Computed values

r2SCAN meta-GGA predicts that Hf2MnRh (P4/mmm, #123) has an energy above the ground-state hull of 59 meV/atom, a cohesive energy per atom of 5.84 eV atom⁻¹, a DOS at the Fermi level of 0.31 per eV per atom, a bare Sommerfeld coefficient of 2.96 mJ/(mol K²), a calculated density of 13.06 g cm⁻³ and an energy of formation including the spin-orbit interaction of -0.499 eV atom⁻¹. r2SCAN meta-GGA predicts that V5CP2 (Pbam, #55) has an energy above the ground-state hull of 11 meV/atom, a cohesive energy per atom of 5.54 eV atom⁻¹, a DOS at the Fermi level of 0.68 per eV per atom, a bare Sommerfeld coefficient of 12.88 mJ/(mol K²) and a calculated density of 5.89 g cm⁻³. r2SCAN meta-GGA predicts that YbPdCu4 (F-43m, #216) has an energy above the ground-state hull of 14 meV/atom, a cohesive energy per atom of 3.91 eV atom⁻¹, a DOS at the Fermi level of 0.46 per eV per atom, a bare Sommerfeld coefficient of 6.48 mJ/(mol K²), a calculated density of 10.38 g cm⁻³ and an energy of formation including the spin-orbit interaction of -0.313 eV atom⁻¹. Experimentally, YbPdCu4 (F-43m) has a Sommerfeld coefficient of 199.8 mJ/(mol K²). r2SCAN+rVV10 gives Y6Ge3TeS2 (C2/m) an energy above the ground-state hull of 54 meV/atom, a cohesive energy per atom of 5.50 eV atom⁻¹, a DOS at the Fermi level of 0.15 per eV per atom, a bare Sommerfeld coefficient of 4.3 mJ/(mol K²), a calculated density of 5.27 g cm⁻³ and an energy of formation including the spin-orbit interaction of -1.591 eV atom⁻¹.